DFT results

compound	space group	case	method	remark	calculated band gap [eV]
C7H6N4O2	P2_1/c	-	HSE06	-	3.35
Er4Os7Ge6	Im-3m	-	r2SCAN	4f levels left out	0.00
TlPu(SO4)2	C2/m	-	HSE06	-	3.73
TaNF2	P2_1/c	-	r²SCAN+rVV10	-	2.75
C4H7ON	P-1	-	HSE06	-	6.40
SrSb4O6Br2	I4/mmm	(001) in-plane biaxial strain of -1.5%	r²SCAN+D3(BJ)	-	0.50
ScZrIn(100) surface	I4mm	thickness t = 6.6 Å	r2SCAN	-	0.00
Cd2HgSeTe2	Cm	+2.25% shear strain between [001] and [010]	HSE06	-	0.82
Al3Y	Pm-3m	keeping the Mg3Y lattice	HSE06	-	0.00
HgZn34PtTe36	Cm	-	HSE06	-	0.54
FeRu4Ga3	I4/mmm	-	r2SCAN	-	0.00
Rb2EuBr4	Pbam	-	HSE06	-	3.12
ZrPtS3Te	P3m1	(0001) in-plane biaxial strain of +1%	HSE06+D3(BJ)	-	0.30
FrGdCdTe3	Cmcm	-	HSE06	-	2.26
Rb3VTe2S2	Fmm2	-	HSE06	-	1.75
Rb2TeS2	Cmc21	-	HSE06	-	1.94